## Ag3TaS4 in P-43m, cubic, Ni_Ta defect
r2SCAN+rVV10 with HSE06 band edges results
remark: further charges may be stable
zero-phonon line (ZPL) for electron capture at q = 0: 1.75 eV
Franck–Condon relaxation energy on electron trapping by the 0 charge state: 0.14 eV
average vibrational quantum for electron capture by a centre of charge 0: 33 meV
lower bound to the Huang-Rhys S factor for electron capture at a centre in charge state 0: 4.2
classical electron capture barrier for charge state 0: 4.64 eV
emission peak energy for radiative electron capture in charge state 0: 1.61 eV

## Ba4GeP4 in P-43n, cubic
r2SCAN+rVV10 results
Ba 5p PDOS per atom integrated over occupied states: 6.0
normalized first moment of the occupied Ba 5p projected density of states about the VBM: -12.94 eV
Ge 4s PDOS per atom integrated over occupied states: 1.3
normalized first moment of the occupied Ge 4s projected density of states about the VBM: -9.31 eV
Ge 4p PDOS per atom integrated over occupied states: 2.6
P 3p PDOS per atom integrated over occupied states: 4.6

## FeCo2PdN in P4/mmm, tetragonal
DFT (PBEsol) results
min. optical phonon freq. at Γ (imag. as negative): 112.7 1/cm

## RuIn3 in P42/mnm, tetragonal
DFT (r2SCAN) results
thermal expansion coefficient along the a axis at room temperature: 8.4 ppm/K
coefficient of linear thermal expansion (CLTE) parallel to b at room temperature: 8.4 ppm/K
linear thermal expansion coefficient along the c axis at room temperature: 7.6 ppm/K

## ZrPd2Zn in I4/mmm
HISS results
theoretical bandgap energy: 0.00 eV

## Ga2SnTe(110) surface in I-42d, tetragonal
r2SCAN+rVV10 results
surface electron affinity at the semilocal level: 4.02 eV
surface semilocal IP: 4.57 eV

## Pd4Cu3Au2 in C2/m, monoclinic
DFT (r2SCAN) results
unscreened plasma frequency: 4.96 eV
rms electron group velocity at EF: 4.99 ×10⁵ m/s
electrical resistivity times electron MFP: 12.4 ×10⁻¹⁶ Ω m²
minimum unscreened plasma frequency: 4.64 eV
maximum Drude plasma frequency: 5.42 eV
ρλ product along the best axis: 11.2 ×10⁻¹⁶ Ω m²

## ErAgTe2 in P-421m, tetragonal
hybrid DFT (HSE06) results
high-frequency dielectric constant ε∞: 9.25
optical index n: 3.04
optical birefringence: 0.129
below-bandgap Fresnel reflectance: 0.255
electronic polarisability: 20.0 Å³ per formula unit

## AgZn2AlTe4 in I-42m, tetragonal
r2SCAN+rVV10 results
density ρ: 5.52 g/cm^3
E_hull (compound itself excluded from the hull): 5 meV/atom
E_coh per atom: 3.00 eV atom⁻¹

## Rb2LiLuCl6 in Fm-3m, cubic
r2SCAN+rVV10 shifted to the HSE06 gap results
refractive index extrapolated to infinite wavelength: 1.70
high-frequency dielectric constant ε∞: 2.89
index of refraction at 589 nm: 1.72
νd: 47
photon energy at which the direct absorption coefficient reaches 1 μm⁻¹: 6.91 eV
theoretical absorption onset relative to the band gap: 0.17 eV

## As2S0.312Se2.688 in P21/c, monoclinic, random substitutional alloy
hybrid DFT (HSE06) results
theoretical bandgap energy: 2.05 eV

## Sc3Se2S in Immm, orthorhombic
DFT (r2SCAN) results
shear elastic modulus: 49.6 GPa
Young's modulus E: 126 GPa
Poisson's ratio (μ): 0.27
density ρ: 4.60 g/cm^3
incompressibility K: 89.6 GPa
A^U: 0.99

## K6Br3Cl2F in C2/m
r2SCAN+rVV10 results
energy separation between the two highest valence bands: 0.00 eV

## Sr4ZnIn3 in P4/mmm, tetragonal
DFT (r2SCAN) results
11 component of the elastic stiffness tensor in Voigt notation: 43.8 GPa
12 component of the elastic stiffness tensor in Voigt notation: 21.6 GPa
13 component of the elastic stiffness tensor in Voigt notation: 23.6 GPa
33 component of the elastic stiffness tensor in Voigt notation: 43.9 GPa
44 component of the elastic stiffness tensor in Voigt notation: 29.1 GPa
66 component of the elastic stiffness tensor in Voigt notation: 29.3 GPa

## Y3Au2Zn2Si4 in Immm, orthorhombic
DFT (r2SCAN) results
mean atomic volume: 19.0 Å^3/atom

## Sr2CuZnO4 in P4/mmm, tetragonal, (001)-plane biaxial strain: +1%
DFT (r2SCAN) results
mean atomic volume: 16.1 Å^3/atom